First-principles data

At the r2SCAN+rVV10 level, C8H4Cl12CuN6 [P-1] shows a V_zz(Cu) of 3.27 ×10²¹ V/m², a copper electric field gradient (EFG) asymmetry parameter of 0.42, an absolute value of eQV_zz/h at the copper nucleus of 17.4 MHz and a highest nuclear quadrupole resonance frequency of copper of 8.94 MHz.

At the r2SCAN level, F₂Sr₂Te [I4/mmm] shows a V_zz(Sr) of 2.53 ×10²¹ V/m², a strontium electric field gradient (EFG) asymmetry parameter of 0.00, an absolute value of eQV_zz/h at the strontium nucleus of 18.7 MHz, a highest nuclear quadrupole resonance frequency of strontium of 3.12 MHz, a V_zz(Te) of 2.64 ×10²¹ V/m² and a tellurium electric field gradient (EFG) asymmetry parameter of 0.00.

At the r2SCAN level, La₇N₅P [Cmcm] shows a V_zz(P) of -2.27 ×10²¹ V/m² and a phosphorus electric field gradient (EFG) asymmetry parameter of 0.13.

At the r2SCAN level, AlLa₂Si₃ [Imm2] shows a V_zz(Al) of 0.67 ×10²¹ V/m², an aluminum electric field gradient (EFG) asymmetry parameter of 0.50, an absolute value of eQV_zz/h at the aluminum nucleus of 2.37 MHz and a highest nuclear quadrupole resonance frequency of aluminum of 0.680 MHz.

At the r2SCAN level, GaPt₉Ti₂ [P4/mmm] shows a V_zz(Ti) of 0.14 ×10²¹ V/m², a titanium electric field gradient (EFG) asymmetry parameter of 0.00, an absolute value of eQV_zz/h at the titanium nucleus of 0.849 MHz, a highest nuclear quadrupole resonance frequency of titanium of 0.182 MHz, a V_zz(Ga) of 0.69 ×10²¹ V/m² and a gallium electric field gradient (EFG) asymmetry parameter of 0.00.

According to r2SCAN+U, FeO₃V [P2₁/c] has a V_zz(Fe) of 12.8 ×10²¹ V/m², an iron electric field gradient (EFG) asymmetry parameter of 0.39, a V_zz(V) of 3.78 ×10²¹ V/m², a vanadium electric field gradient (EFG) asymmetry parameter of 0.40, an absolute value of eQV_zz/h at the vanadium nucleus of 4.76 MHz and a highest nuclear quadrupole resonance frequency of vanadium of 1.00 MHz.

According to r2SCAN, CuTi₆Zn₅ [Cmmm] has a V_zz(Cu) of -1.70 ×10²¹ V/m², a copper electric field gradient (EFG) asymmetry parameter of 0.06, an absolute value of eQV_zz/h at the copper nucleus of 9.05 MHz and a highest nuclear quadrupole resonance frequency of copper of 4.53 MHz.

At the r2SCAN+rVV10 level, Y4GeSe2 [Cmcm] shows a V_zz(Ge) of 9.61 ×10²¹ V/m², a germanium electric field gradient (EFG) asymmetry parameter of 0.86, an absolute value of eQV_zz/h at the germanium nucleus of 45.5 MHz, a highest nuclear quadrupole resonance frequency of germanium of 7.11 MHz, a V_zz(Se) of -2.43 ×10²¹ V/m² and a selenium electric field gradient (EFG) asymmetry parameter of 0.21.

According to r2SCAN+rVV10, FrMgSbTe₃ [P2₁/m] has a V_zz(Fr) of -10.9 ×10²¹ V/m², a francium electric field gradient (EFG) asymmetry parameter of 0.68, a V_zz(Mg) of 0.37 ×10²¹ V/m², a magnesium electric field gradient (EFG) asymmetry parameter of 0.91, an absolute value of eQV_zz/h at the magnesium nucleus of 1.79 MHz and a highest nuclear quadrupole resonance frequency of magnesium of 0.480 MHz.

According to r2SCAN, Ag₄Mg₂YZn [R3̄m] has a V_zz(Zn) of 0.33 ×10²¹ V/m², a zinc electric field gradient (EFG) asymmetry parameter of 0.00, an absolute value of eQV_zz/h at the zinc nucleus of 0.988 MHz and a highest nuclear quadrupole resonance frequency of zinc of 0.296 MHz.

According to r2SCAN+rVV10, C₄H₅LiO₂ [C2/c] has a V_zz(Li) of 0.097 ×10²¹ V/m², a lithium electric field gradient (EFG) asymmetry parameter of 0.29, an absolute value of eQV_zz/h at the lithium nucleus of 0.094 MHz and a highest nuclear quadrupole resonance frequency of lithium of 0.048 MHz.

According to r2SCAN+rVV10, ScTaS4 [C2/m] has a V_zz(Sc) of 1.52 ×10²¹ V/m², a scandium electric field gradient (EFG) asymmetry parameter of 0.60, an absolute value of eQV_zz/h at the scandium nucleus of 8.11 MHz, a highest nuclear quadrupole resonance frequency of scandium of 1.67 MHz, a V_zz(Ta) of -18.2 ×10²¹ V/m² and a tantalum electric field gradient (EFG) asymmetry parameter of 0.40.

According to r2SCAN, Ag₄Ga₂Mg₃ [C2/m] has a V_zz(Ga) of 2.93 ×10²¹ V/m², a gallium electric field gradient (EFG) asymmetry parameter of 0.40, an absolute value of eQV_zz/h at the gallium nucleus of 12.1 MHz and a highest nuclear quadrupole resonance frequency of gallium of 6.22 MHz.

At the r2SCAN+U level, InMn₂O₆Sc [R3] shows a V_zz(Sc) of 3.17 ×10²¹ V/m², a scandium electric field gradient (EFG) asymmetry parameter of 0.00, an absolute value of eQV_zz/h at the scandium nucleus of 16.9 MHz, a highest nuclear quadrupole resonance frequency of scandium of 3.61 MHz, a V_zz(In) of 5.10 ×10²¹ V/m² and an indium electric field gradient (EFG) asymmetry parameter of 0.00.

At the r2SCAN+rVV10 level, Ce₂MgRb₂S₆ [C2/m] shows a V_zz(Mg) of -0.44 ×10²¹ V/m², a magnesium electric field gradient (EFG) asymmetry parameter of 0.51, an absolute value of eQV_zz/h at the magnesium nucleus of 2.10 MHz and a highest nuclear quadrupole resonance frequency of magnesium of 0.602 MHz.

According to r2SCAN, CuS₂Y [P2₁2₁2₁] has a V_zz(Y) of 3.47 ×10²¹ V/m², an yttrium electric field gradient (EFG) asymmetry parameter of 0.66, a V_zz(Cu) of 2.65 ×10²¹ V/m², a copper electric field gradient (EFG) asymmetry parameter of 0.67, an absolute value of eQV_zz/h at the copper nucleus of 14.1 MHz and a highest nuclear quadrupole resonance frequency of copper of 7.55 MHz.